We ran r2SCAN with HSE06 band edges on F$_\text{S}$ in orthorhombic Mg$_2$ZnSe$_2$S [Cmc2$_1$, orthorhombic] (in the growth that favours it most) and found that its formation energy with Fermi level in mid gap is 1.09 eV.

When MgIn2S4 [P-1] is calculated with r2SCAN+rVV10, the nearest neighbours (Mg–S) is 2.41 Å and the nearest neighbours (In–S) is 2.43 Å.

When monoclinic Pd$_4$Zn$_5$Al [C2/m, monoclinic] is calculated with r2SCAN, the field gradient Vzz (Al) is 1.68 ×10²¹ V/m², the field gradient's asymmetry (Al) is 0.32, the quadrupole coupling size (Al) is 5.96 MHz and the highest NQR line (Al) is 1.75 MHz.

When orthorhombic TaAlB [Cmcm, orthorhombic] is calculated with r2SCAN, the wavelength (dip in reflectance) is 720 nm and the reflectance (dip in reflectance) is 37 %.